First-principles data

## Ta3Ir4Co (P4/mmm)
r2SCAN results
average volume per atom: 15 Å^3/atom

## Hf3RuN (Cmcm, #63)
r2SCAN results
imaginary part of the interband dielectric function at 0.5 eV: 55
imaginary part of the interband dielectric function at 0.75 eV: 39
imaginary part of the interband dielectric function at 1 eV: 31
imaginary part of the interband dielectric function at 1.25 eV: 25
imaginary part of the interband dielectric function at 1.5 eV: 25
imaginary part of the interband dielectric function at 2 eV: 18

## ScZrS3 (P2_1/m, #11)
r2SCAN results
worst-axis resistivity scaling figure of merit ρ_0 × λ: 94.0 ×10⁻¹⁶ Ω m²

## Ba6Si2HBr3 (C2/m, #12)
r2SCAN+rVV10 results
energy above the ground-state hull: 74 meV per atom
cohesive energy (E_coh): 3.71 eV per atom
ρ_calc: 4.14 g/cm3